First-principles data

When cubic Laves phase NdPt2 is calculated with r2SCAN, the wavelength at the reflectance minimum is 740 nm and the R at the reflectance dip is 55 %. We ran r²SCAN+rVV10 on monoclinic CsPdSe [C2/m] and found that its wavelength at the reflectance minimum is 500 nm and its R at the reflectance dip is 13 %. We ran r2SCAN on CaPdAs [P-6m2] and found that its wavelength at the reflectance minimum is 710 nm and its R at the reflectance dip is 15 %. We ran r2SCAN on La2NiIn [P4/mmm] and found that its wavelength at the reflectance minimum is 390 nm and its R at the reflectance dip is 46 %.